DFT results

[LDA] hcp rhodium metal: conventional cell volume (2 atoms) = 26.65 Å³
[SevenNet-0 (machine-learned potential)] TaV3Au8 (Immm): conventional cell volume = 419.7 Å³, number of formula units Z = 2
[PET-OMat-S (machine-learned potential)] BiFeAl₂O₆ (R3, No. 146) (remark: not the ground state): conventional cell volume (hexagonal axes) = 316.8 Å³, number of formula units Z = 3, volume per atom = 10.56 Å³
[MACE-MPA-0 (machine-learned potential)] CsRb₃Pd₂H₈ (P-4, No. 81): conventional cell volume = 310.8 Å³, number of atoms in the cell = 14, volume per atom = 22.20 Å³
[rMS-RPBEl] Ba₂Y₂AgAuTe₆ (Amm2, No. 38): conventional cell volume = 791.8 Å³, number of formula units Z = 2
[HSE06] In₃Ir₂Ag (P4/mmm, No. 123): conventional cell volume = 107.4 Å³, number of formula units Z = 1
[PBE] Si₃C (P-4m2, No. 115): conventional cell volume = 59.47 Å³, number of formula units Z = 1
[r²SCAN] Na₃Li₂Ge₂S₅ (P-1, No. 2): conventional cell volume (24 atoms) = 507.6 Å³
[SevenNet-0 (machine-learned potential)] SnZrTi₂O₈ (Pmm2, No. 25): conventional cell volume (12 atoms) = 132.7 Å³, volume per atom = 11.06 Å³
[r2SCAN+rVV10] Cs₄NaBiNbO₃ (Cmc2₁, No. 36): conventional cell volume (Z = 4) = 1507 Å³
[rVV10] Sn₂S₂SeTe (P3m1, No. 156): conventional cell volume = 160.3 Å³, number of formula units Z = 1
[PET-OMat-S (machine-learned potential)] InAl₃Sb₄ (Amm2, No. 38): conventional cell volume = 507.2 Å³, number of atoms in the cell = 16
[MACE-MPA-0 (machine-learned potential)] Ti₃Ru (Fm-3m, No. 225): conventional cell volume = 249.8 Å³, number of formula units Z = 4, volume per atom = 15.61 Å³
[LDA] PtCo3Al4 (P4/mmm): conventional cell volume = 94.00 Å³, number of atoms in the cell = 8, volume per atom = 11.75 Å³
[r²SCAN] FeIr₄ZnGa₂ (P4/mmm, No. 123): conventional cell volume (Z = 1) = 109.0 Å³, volume per atom = 13.63 Å³
[HSE06] sodium zinc antimonide (P6₃mc, No. 186): conventional cell volume (6 atoms) = 137.0 Å³